{"compound": "NiCu2Sn", "space_group": "P-6m2, hexagonal", "method": "DFT-LDA", "unit cell volume (4 atoms) [Å³]": 59.82, "volume per atom [Å³]": 14.96}
{"compound": "CaPd2Ga2", "space_group": "I4/mmm, tetragonal", "method": "r2SCAN meta-GGA", "volume of the conventional unit cell (Z = 2) [Å³]": 186.8}
{"compound": "B2 RhAl", "method": "LAK", "volume of the unit cell (2 atoms) [Å³]": 27.08}
{"compound": "In4Hf3PbTe4", "space_group": "Pm, monoclinic", "method": "r2SCAN+D3(BJ)", "conventional cell volume (12 atoms) [Å³]": 345.9}
{"compound": "KNaMg2H2F4", "space_group": "Cmmm, orthorhombic", "method": "r2SCAN+rVV10", "volume of the unit cell (20 atoms) [Å³]": 237.0}
{"compound": "ordered AlSb0.5As0.5", "space_group": "R3m, rhombohedral", "method": "r2SCAN meta-GGA", "unit cell volume (hexagonal axes) [Å³]": 627.0, "number of atoms in the cell": 24, "volume per atom [Å³]": 26.12}
{"compound": "Ni2B", "space_group": "I4/mcm, tetragonal", "method": "GGA-PBE", "unit cell volume (12 atoms) [Å³]": 105.3, "volume per atom [Å³]": 8.777}
{"compound": "FeIn24As7Te24", "space_group": "Cm, monoclinic", "method": "r2SCAN+rVV10", "unit-cell volume (Z = 2) [Å³]": 3737, "volume per atom [Å³]": 33.37}
{"compound": "CdSnS2", "space_group": "P4mm, tetragonal", "method": "optB88-vdW", "cell volume [Å³]": 99.95, "number of atoms in the cell": 4, "volume per atom [Å³]": 24.99}
{"compound": "TiSSe", "space_group": "P3m1, trigonal", "method": "rVV10", "cell volume [Å³]": 189.1, "number of atoms in the cell": 9}
{"compound": "SnBiTe3", "space_group": "P21/m", "method": "rev-vdW-DF2", "cell volume V (Z = 2) [Å³]": 332.2}
{"compound": "RuZr3Ni2Si3", "space_group": "P3m1", "method": "SevenNet-0 (machine-learned potential)", "cell volume V (Z = 1) [Å³]": 156.2}
{"compound": "LiZnH2", "space_group": "P4/mmm", "method": "GGA-PBEsol", "unit cell volume (4 atoms) [Å³]": 35.78}
{"compound": "SrPd2Sb", "space_group": "Pmmn, orthorhombic", "method": "r2SCAN meta-GGA", "volume of the unit cell (8 atoms) [Å³]": 189.8}
{"compound": "TiMo8", "space_group": "I4/mmm", "method": "PET-OMat-S (machine-learned potential)", "conventional cell volume (18 atoms) [Å³]": 284.0}
{"compound": "Ti6GeSi", "space_group": "P-6m2", "method": "PET-OMat-S (machine-learned potential)", "volume of the conventional unit cell [Å³]": 127.3, "number of atoms in the cell": 8, "volume per atom [Å³]": 15.91}
{"compound": "Mg2In2Se4S", "space_group": "P-3m1, trigonal", "method": "r2SCAN meta-GGA", "unit cell volume (9 atoms) [Å³]": 229.8}
{"compound": "SrTiSb", "space_group": "I4/mmm, tetragonal", "method": "MACE-MPA-0 (machine-learned potential)", "cell volume (12 atoms) [Å³]": 331.6}
{"compound": "SnCl3", "space_group": "R-3, rhombohedral", "method": "rVV10", "cell volume V (hexagonal axes, 24 atoms) [Å³]": 800.6}
{"compound": "AlB3P4", "space_group": "Pmm2, orthorhombic", "method": "PBE+D3(BJ)", "cell volume (8 atoms) [Å³]": 134.7}
{"compound": "ScCr2Ge2", "space_group": "I4/mmm, tetragonal", "method": "PBEsol+U", "unit cell volume (Z = 2) [Å³]": 156.8}
{"compound": "BeTe", "space_group": "P-3m1, trigonal", "method": "DFT-LDA", "cell volume V [Å³]": 88.12, "number of formula units Z": 2, "volume per atom [Å³]": 22.03}
{"compound": "CsK3Au2Bi2", "space_group": "Pm, monoclinic", "method": "GGA-PBEsol", "cell volume V [Å³]": 291.3, "number of formula units Z": 1}
{"compound": "Ba6RhN2I3", "space_group": "C2/m, monoclinic", "method": "r2SCAN+rVV10", "unit cell volume [Å³]": 789.6, "number of formula units Z": 2, "volume per atom [Å³]": 32.90}
{"compound": "Co2SO6", "space_group": "P42/mnm", "method": "PBE+U", "cell volume (Z = 2) [Å³]": 164.2}
{"compound": "SrZn2YTe4", "space_group": "P2/m, monoclinic", "method": "r2SCAN+SOC", "unit cell volume [Å³]": 238.5, "number of atoms in the cell": 8, "volume per atom [Å³]": 29.81}
{"compound": "orthorhombic CaSiN2", "method": "r2SCAN meta-GGA", "unit cell volume (64 atoms) [Å³]": 771.8}
{"compound": "CoPd4", "space_group": "I4/m", "method": "r2SCAN meta-GGA", "volume of the unit cell (Z = 2) [Å³]": 144.3}
{"compound": "HfSn3S6Se2", "space_group": "R-3m, rhombohedral", "method": "PET-MAD-S 1.6 (machine-learned potential)", "volume of the conventional unit cell (hexagonal axes, 36 atoms) [Å³]": 879.6}
{"compound": "UMo3C4", "space_group": "Pm-3n, cubic", "method": "GGA-PBE", "volume of the unit cell [Å³]": 201.0, "number of atoms in the cell": 16}
{"compound": "HfScCoNi", "space_group": "Amm2, orthorhombic", "method": "HSE06 hybrid DFT", "cell volume (8 atoms) [Å³]": 126.1}
{"compound": "Cd(SH)Br", "space_group": "Pmn21, orthorhombic", "method": "r2SCAN+rVV10", "unit cell volume [Å³]": 166.8, "number of formula units Z": 2}